Computed values

DFT-r2SCAN predicts that In2AlSb3 (I-4m2, tetragonal) has a unit cell volume of 398.3 Å³ and a number of formula units Z of 2.
DFT-HSE06 gives Ba2CaZn3O3S3 (R3, rhombohedral) a unit cell volume (hexagonal axes) of 721.0 Å³ and a number of formula units Z of 3.
rev-vdW-DF2 gives TaPt2S5Te (Cm, monoclinic) a conventional cell volume (18 atoms) of 370.0 Å³.
DFT-PBEsol gives Pd2SiGe (Pmc21) a cell volume V of 123.0 Å³ and a number of formula units Z of 2.
DFT-PBEsol predicts that Cd4SnTe5 (Imm2, orthorhombic) has a volume of the unit cell (20 atoms) of 721.6 Å³ and a volume per atom of 36.08 Å³.
B3LYP gives Ca3Fe2Si3O12 (Ia-3d) a cell volume V (160 atoms) of 1797 Å³ and a volume per atom of 11.23 Å³.
r2SCAN+rVV10 predicts that CoRh3Pt2Al8 (Cm) has a cell volume (28 atoms) of 402.3 Å³.
MACE-MPA-0 (machine-learned potential) gives KSrBi (P6_3/mmc, hexagonal) a unit cell volume (6 atoms) of 224.4 Å³ and a volume per atom of 37.40 Å³.
r2SCAN+rVV10 predicts that LiLaSe2 (I41/amd) has a unit cell volume of 421.0 Å³ and a number of atoms in the cell of 16.
DFT-PBEsol predicts that Sr2CaAu (Amm2) has a volume of the conventional unit cell (8 atoms) of 305.7 Å³.
BEEF-vdW predicts that BaZnGa2Al (I-4m2, tetragonal) has a cell volume of 229.7 Å³ and a number of atoms in the cell of 10.
DFT-HSE06 gives MgZrO3 (I4/mcm, tetragonal) a cell volume (20 atoms) of 247.5 Å³ and a volume per atom of 12.37 Å³.